1. Cu4MnSe4 (I-42m): r2SCAN unit-cell volume (18 atoms) 349.0 Å³
2. orthorhombic Ti2Cd (Fmmm): MACE-MPA-0 (machine-learned potential) unit-cell volume (12 atoms) 219.8 Å³
3. tetragonal MgIr8 (I4/mmm): PBEsol unit-cell volume 255.8 Å³, number of atoms in the cell 18
4. Bi2Sb2Se3Te3 (Cm): PBE unit-cell volume 663.0 Å³, number of atoms in the cell 20
5. tetragonal Cu2PS4 (I-42m): PBEsol unit-cell volume (Z = 2) 260.2 Å³
6. hexagonal Y3Mg3PdPtCu (P-6): r2SCAN unit-cell volume 192.0 Å³, number of atoms in the cell 9
7. trigonal VWP2 (P-3m1): r2SCAN unit-cell volume (Z = 1) 55.20 Å³
8. orthorhombic K2CuSb (Cmcm): r2SCAN+rVV10 unit-cell volume (Z = 4) 506.4 Å³
9. hexagonal NaBaSb (P63/mmc): r2SCAN+rVV10 unit-cell volume 207.0 Å³, number of formula units Z 2
10. cubic Rb2CaHgF6 (Fm-3m): LDA unit-cell volume (Z = 4) 678.3 Å³, volume per atom 16.96 Å³
11. orthorhombic dicadmium stannate: PBE unit-cell volume 186.3 Å³, number of atoms in the cell 14
12. triclinic CuAgAl2STe3 (P1): HSE06 unit-cell volume (8 atoms) 212.7 Å³
13. rhombohedral yttrium monoaluminate (R-3): LDA unit-cell volume (hexagonal axes, 30 atoms) 327.9 Å³
14. tetragonal Cu3PSe2S2 (P-421m): r2SCAN unit-cell volume (Z = 2) 300.2 Å³
15. rhombohedral MgSiPAs (R3m): rev-vdW-DF2 unit-cell volume (hexagonal axes) 272.4 Å³, number of atoms in the cell 12
16. A15 Nb3Ga: r2SCAN unit-cell volume (Z = 2) 137.7 Å³
17. Li2RhInO4 (P-3m1): SCAN unit-cell volume 100.1 Å³, number of formula units Z 1
18. hexagonal MgPdAu (P63/mmc): r2SCAN unit-cell volume (Z = 2) 98.52 Å³
19. rhombohedral Cs2Pd2Cd (R-3m): r2SCAN+rVV10 unit-cell volume (hexagonal axes) 613.2 Å³, number of atoms in the cell 15
20. tetragonal magnesium selenide (P42/mnm): PBEsol unit-cell volume 218.2 Å³, number of atoms in the cell 8
21. tetragonal SnSi3 (P-4m2): GFN1-xTB (tight binding) unit-cell volume 96.45 Å³, number of atoms in the cell 4
22. KTiZr2O6 (Amm2): MACE-MPA-0 (machine-learned potential) (remark: doubtful: it relaxed to a cell whose proportions differ from the given one's by over 8%) unit-cell volume (Z = 2) 410.7 Å³
23. Li2TiMoO6 (R3): CHGNet 0.3.0 (machine-learned potential) unit-cell volume (hexagonal axes) 329.3 Å³, number of formula units Z 3
24. monoclinic Cu4Mg4NiO9 (C2/m): HSE06 unit-cell volume (Z = 2) 346.3 Å³, volume per atom 9.620 Å³